Calculated properties

According to r2SCAN, (Ta$_2$O$_5$)$_{0.408}$(TiO$_2$)$_{0.592}$ glass (remark: a learned potential made the glass) has a static dielectric constant of 23.831. At the r2SCAN level, amorphous Al46La24Y19B11 oxynitride with 41% N (remark: a learned potential made the glass) shows a static dielectric constant of 16.348. At the r2SCAN level, amorphous Ge48Se37Te15 (remark: a learned potential made the glass) shows a static dielectric constant of 26.390. At the r2SCAN level, amorphous Si21Ge7Te72 (remark: a learned potential made the glass) shows a static dielectric constant of 13.9. At the r2SCAN level, (In$_2$O$_3$)$_{0.258}$(SnO$_2$)$_{0.491}$(ZrO$_2$)$_{0.252}$ glass (remark: a learned potential made the glass) shows a static dielectric constant of 16.608.